4H-silicon carbide, carbon monovacancy (V(C)), crystallographic site 2a located at 0, 0, 0.19 / r2SCAN with HSE06 band edges / ZPL (h⁺ capture at q = +1) 1.68 eV / relaxation energy E_rel (hole capture, initial charge +1) 0.65 eV / mean energy of the phonons coupled to hole capture by a centre of charge +1 58 meV / Huang–Rhys factor (lower bound) for hole capture in the +1 charge state 11.3 / classical energy barrier for hole capture by multiphonon emission at charge +1 0.41 eV / E_em (radiative h⁺ capture, initial charge +1) 1.03 eV
Gd4Lu2Al9SiO23N (C2), site: Gd1 / PBEsol, at the ground state's structure / estimated depth of the Ce³⁺ 5d level below the conduction band edge 0.62 eV
BaZn(CO₃)₂ (R3̄, rhombohedral), electrons in the conduction band / r2SCAN + spin-orbit coupling / S (300 K, doping 1e+18 cm⁻³) -471 μV K⁻¹ / S (300 K, doping 1e+19 cm⁻³) -276 μV K⁻¹ / S (300 K, doping 1e+20 cm⁻³) -108 μV K⁻¹ / S (300 K, doping 1e+21 cm⁻³) -28 μV K⁻¹
Ga5Al3N7P (P3m1) / MACE-MPA-0 (machine-learned potential) / min. optical phonon freq. at Γ (imag. as negative) 50.65 cm-1
K₂PbBe₂F₈ (R3̄m, rhombohedral), free holes / HSE06 + spin-orbit coupling / S (300 K, doping 1e+18 cm⁻³) 783 μV K⁻¹ / S (300 K, doping 1e+19 cm⁻³) 584 μV K⁻¹ / S (300 K, doping 1e+20 cm⁻³) 386 μV K⁻¹ / S (300 K, doping 1e+21 cm⁻³) 184 μV K⁻¹
In₂AlAs₂Sb (I4̄m2, tetragonal), (100) surface plane, slab thickness = 4.3 Å / SCAN+rVV10 / theoretical bandgap 1.24 eV
Sr3TeS2 (Immm), N on S's site / r2SCAN+rVV10 with HSE06 band edges / transition level ε(0/+) measured from the VBM 0.19 eV / transition level ε(0/+) measured down from the CBM 2.45 eV / transition level ε(-/0) measured from the VBM 1.02 eV / transition level ε(-/0) measured down from the CBM 1.62 eV
In₄TeS₃ (C2/m, monoclinic), Cm chemical order, 50% hetero-pairs / DFT-PBEsol (remark: doubtful: it relaxed to a cell whose proportions differ from the given one's by over 8%) / volume 25.2 Å³/atom
sinoite (disilicon dinitride oxide), boron-boron pair (B(Si)–B(Si)) / DFT-HSE06 (remark: the host may rearrange around B_Si–B_Si(+1)) / pairing energy (B(Si)× + B(Si)• → (B(Si)-B(Si))•, > 0 is attractive) 2.06 eV
Sr₂TaN₃ (C2/c, monoclinic), substitutional vanadium on the tantalum site, optimal growth conditions for forming the defect / r2SCAN with HSE06 band edges (remark: further charges may be stable) / charge-state +4 formation energy (E_F at the VB maximum) 0.00 eV / charge-state +3 formation energy (E_F at the VB maximum) 0.03 eV / charge-state +1 formation energy (E_F at the VB maximum) 0.05 eV / charge-state 0 formation energy (E_F at the VB maximum) 0.24 eV / charge-state -1 formation energy (E_F at the VB maximum) 3.28 eV
UBr2Cl2 (C2/m) / r2SCAN+rVV10 / size of the spin moment per uranium atom with spin-orbit interaction included 1.81 Bohr magnetons
NiPt₃ (C2/m, monoclinic) / DFT-r2SCAN / 450 nm reflectance 67 % / 550 nm reflectance 71 % / 633 nm reflectance 73 % / 650 nm reflectance 73 %
MgMn₅Cl₁₂ (C2/m, monoclinic) / r2SCAN+U+rVV10 / hull distance 1 meV atom⁻¹ / theoretical density 2.94 g cm⁻³
Hg₂Ge₂AsP₃ (C2, monoclinic) / DFT-r2SCAN / magnitude of C_Q(As) 111 MHz / max. NQR freq. (As) 59.8 MHz
Ba₂LaTaO₆ (C2/m, monoclinic), external pressure of 2.5 GPa / PET-MAD-S 1.6 (machine-learned potential) (remark: without LO-TO splitting) / highest phonon wavenumber at q = 0 (without LO–TO splitting) 783 cm-1
ScGa₃InN₅ (Imm2, orthorhombic) / DFT-PBEsol / ΔE_f -0.41 eV/atom
BaSrScTiO₆ (F4̄3m, cubic) / SevenNet-0 (machine-learned potential) / polycrystalline longitudinal sound velocity 6.857 km s⁻¹ / polycrystalline shear wave velocity 3.696 km s⁻¹ / θ_D from elastic constants 515.2 K
Y6CuSe3S2 (C2/m) / DFT-r2SCAN / volume-normalized absorption cross section of a small nanosphere in water (400–700 nm) 29 μm²/μm³ / volume-normalized absorption cross section of a small nanosphere in water (700–1350 nm) 9.5 μm²/μm³
Ga₃P₆N₁₃ (R3m, rhombohedral) / DFT-r2SCAN / elastic shear modulus 98 GPa / elastic modulus (E) 243 GPa
Ti6WIn (R-3m) / DFT-r2SCAN / volume 17.7 Å³/atom
SrFeZr₂N₄ (Cmcm, orthorhombic) / DFT-r2SCAN / N(E_F) 0.27 per eV per atom
R-3m HgIn(01-12) on F-43m AlSb(110) / r2SCAN+rVV10 (remark: this method failed a lab check: work of separation) / interfacial work of separation 0.732 J m⁻²
SrZnP (Pnma) / DFT-r2SCAN / strontium 4d density of states at the Fermi energy per eV per strontium atom 0.26 / zinc 3d density of states at the Fermi energy per eV per zinc atom 0.015 / phosphorus 3p density of states at the Fermi energy per eV per phosphorus atom 0.56
CBrN (Pmmn, orthorhombic), external pressure of 2 GPa / PET-OMat-S+D3(BJ) (machine-learned potential) / min. optical phonon freq. at Γ (imag. as negative) 64.62 cm-1